According to PET-OMAD-S (machine-learned potential), InMg2NaSe2S2 (Fmm2) has a volume per atom of 26.1 Å³/atom.

According to HSE06, La2SrSe4 (I-42d) has a high-frequency dielectric constant of 7.14, a real part of the refractive index of 2.67, a birefringence magnitude of 0.018, a R (below Eg) of 0.207 and an optical polarizability of 30.4 Å³ per formula unit.

At the r²SCAN level, monoclinic Ga2Se3 ([100], [010] shear strain component = +3.6%) shows an electron effective mass m* of 0.18 m₀.

According to HSE06+D3(BJ), Cl replacing S (Cl_S) (site 5 of 5) in Sn4S5SeTe2 (Pm) (1 out of 10) has a density of electronic states g(E) within roughly 0.4 eV on either side of the Fermi level of 0.171 states/eV per atom.

At the r2SCAN+rVV10 level, BaNaCsBr4 (P21/m) shows a hull distance of 103 meV atom⁻¹, an E_coh of 3.54 eV per atom and a ρ_calc of 3.83 g/cm^3.

At the r²SCAN level, Au6MgSc2 (C2/m) shows an unscreened intraband plasma energy of 4.22 eV, a smallest eigenvalue of the unscreened plasma frequency tensor of 3.78 eV, a first (lowest) plasmon energy of 10.95 eV, a fraction of incident sunlight absorbed by an opaque specimen of 44 %, a VLT (10 nm film) of 30 % and a width of the hyperbolic frequency range of 0.00 eV.

According to r²SCAN, Pt2MgSc3 (P4/mmm) has an imaginary part of the interband dielectric function at 0.5 eV of 52, an imaginary part of the interband dielectric function at 0.75 eV of 28, an imaginary part of the interband dielectric function at 1 eV of 27, an imaginary part of the interband dielectric function at 1.25 eV of 20, an imaginary part of the interband dielectric function at 1.5 eV of 15 and an imaginary part of the interband dielectric function at 2 eV of 11.

According to r²SCAN, In2Ti3Mg3 (Pm) has a DOS at the Fermi level of 0.46 per eV per atom.

According to r²SCAN, Ga2Pt2O7 (C2/m) has a volume per atom of 13.3 Å³/atom.

At the LDA level, Si2H6Zn (P21/c) shows an electron effective mass m* of 0.45 m₀.

At the r²SCAN level, RuSe3O9 (Cc) shows an energy offset ΔE to the next same-spin valence band of 0.51 eV.

According to r²SCAN, AlInO3 (P63/mmc) has a B/G ratio of 2.10, a longitudinal wave speed cL of 7.65 km s⁻¹, a sound velocity vT (shear mode) of 4.13 km s⁻¹, a vm of 4.61 km s⁻¹, a characteristic Debye temperature Θ of 619 K and a minimum lattice thermal conductivity κ_min of 1.8 W/m-K.

At the r²SCAN level, α-AlAsO4 shows a compression modulus of 35 GPa. In the lab, AlAsO4 (P3121) shows a bulk modulus of 36 GPa (trigonal).

According to r2SCAN+rVV10 with HSE06 band edges, Al replacing Mg (Al_Mg) in InMg2AgSe4 (I-42m) (defect formation energy minimized over growth conditions) has a charge-state +1 formation energy (EF at the VB maximum) of -1.04 eV, a charge-state 0 formation energy (EF at the VB maximum) of 1.14 eV and a charge-state -1 formation energy (EF at the VB maximum) of 4.00 eV.

According to SevenNet-0+D3(BJ) (machine-learned potential), Cl substituting for Te (next to 1 As and 2 Sb) in SbAsTe3 (Pnma) (1 in 24) has an energy of substitution of -0.93 eV.

According to r²SCAN, In2Au (P21/m) (remark: elastically unstable) has a stiffness coefficient c44 of -12.1 GPa, a stiffness coefficient c55 of 9.0 GPa, a stiffness coefficient c66 of 5.3 GPa, a stiffness coefficient c15 of 1.4 GPa, a stiffness coefficient c25 of 1.4 GPa and a stiffness coefficient c35 of 1.3 GPa.

According to r²SCAN, PuPd2Au4 (I4/mmm) has a DOS at EF with SOC of 0.57 per eV per atom.

At the r²SCAN level, AlRh4 (I4/m) shows a calculated bandgap of 0.00 eV.

At the r²SCAN level, AlTm2Si2 (Immm) shows a maximum phonon energy of 51 meV.

According to r²SCAN, Al3Cu2PdSc3 (P-62m) has a width of the hyperbolic frequency range of 0.00 eV and an average interband ε₂ between 800 and 2500 nm of 33.

At the r2SCAN+U level, the (001) surface of CaMnO3 (Pnma) (ending in 2 O over O, from the bulk band edges) shows a conduction band minimum below the vacuum level of 5.08 eV.

At the r²SCAN level, RhPd2Sb (P4/mmm) shows a real permittivity ε′ at 633 nm of 1.4 and a dielectric loss factor ε″ at 633 nm wavelength of 31.

At the r²SCAN level, Ga2Pd6B (Fm-3m) shows a compression modulus of 171 GPa.

According to r²SCAN, Al4In4P3As5 (Cm) has a calculated largest energy gap near the Fermi level of 1.377 eV and a calculated gap between the highest occupied and lowest unoccupied levels of 1.377 eV.